Computed values

CsRb2ZnCl5 (space group I4/mcm) by r²SCAN+rVV10 shifted to the HSE06 gap → ordinary refractive index at 589 nm 1.66, refractive index nc at 589 nm 1.67
Sr3Fe2CmO8 (space group Amm2) by r²SCAN+U shifted to the HSE06 gap → refractive index at 589 nm for light polarized along a 1.07, b-axis refractive index at 589 nm 1.04, refractive index nc at 589 nm 2.42
Sr2Ag3US6 (space group C2/m) by r²SCAN shifted to the HSE06 gap → n(589 nm) at 4° from the b axis 2.87, index of refraction at 589 nm approximately perpendicular to the bc-plane 2.98, RI at 589 nm (5° from the c axis) 3.37
RbAgNpCl6 (space group P-31c) by r²SCAN+rVV10 shifted to the HSE06 gap → ordinary refractive index at 589 nm 1.77, refractive index nc at 589 nm 1.73
KHoBeF6 (space group P21/m) by r²SCAN shifted to the HSE06 gap → refractive index at 589 nm in a direction 55° from the a axis 1.44, RI at 589 nm (32° from the c axis) 1.45, b-axis refractive index at 589 nm 1.46
C15H20Cl2N2Ru (space group P-1) by r²SCAN+rVV10 shifted to the HSE06 gap → refractive index at 589 nm in a direction 22° from the a axis 1.78, n(589 nm) at 6° from the b axis 1.84, RI at 589 nm (27° from the c axis) 1.88
AgCuGaF6 (space group C2/c) by r²SCAN shifted to the HSE06 gap → refractive index at 589 nm in a direction 40° from the a axis 1.50, b-axis refractive index at 589 nm 1.60, RI at 589 nm (42° from the c axis) 1.61
CsUF5 (space group Imma) by r²SCAN+U shifted to the HSE06 gap → refractive index at 589 nm for light polarized along a 1.47, b-axis refractive index at 589 nm 1.44, refractive index nc at 589 nm 1.47